First-principles data

Zn5Ga20O2N22 [Imm2] (temperature: 300) was studied in Boltzmann equation in r2SCAN, where its r2SCAN average phonon linewidth-to-frequency ratio at 300 K equals 0.3 % and its coherence fraction κC/(κP + κC) at 300 K from r2SCAN BTE calculations equals 1.41 %.